Calculated properties

* GaF3 in Pnma: r2SCAN electron effective mass along a 0.50 mₑ, electron mass parallel to the b-axis 0.51 mₑ, electron effective mass me* along the c direction 0.53 mₑ
* gold in Fm-3m, no. 225: r2SCAN DOS at EF with SOC 0.28 per eV per atom
* La(CN2)F in Cmcm, no. 63: r2SCAN calculated smallest direct band-gap energy Eg,dir 3.12 eV
* AgMgF3 in R-3c, no. 167, mobile holes (h⁺): r²SCAN+SOC (remark: The holes are so heavy that they may hop rather than move in bands, which the calculation assumes) Seebeck coefficient α for a doping density of 1e+18/cm³ at 600 K 925 μV K⁻¹, Seebeck coefficient α for a doping density of 1e+19/cm³ at 600 K 727 μV K⁻¹, Seebeck coefficient α for a doping density of 1e+20/cm³ at 600 K 528 μV K⁻¹, Seebeck coefficient α for a doping density of 1e+21/cm³ at 600 K 330 μV K⁻¹